{"compound": "yttrium oxytelluride (Y₂O₂Te)", "space_group": "I4/mmm, #139", "method": "LAK", "cell volume V (10 atoms) [Å³]": 198.3}
{"compound": "C₁₃H₁₃N₃O₃", "space_group": "P1̄, #2", "method": "r²SCAN+rVV10", "unit cell volume [Å³]": 576.6, "number of atoms in the cell": 64}
{"compound": "MoAl₂", "space_group": "I4/mmm, #139", "method": "DFT (PBE)", "unit cell volume [Å³]": 92.82, "number of atoms in the cell": 6}
{"compound": "In7PAs6", "space_group": "R3m", "method": "DFT (PBE)", "cell volume V (hexagonal axes, 42 atoms) [Å³]": 1224}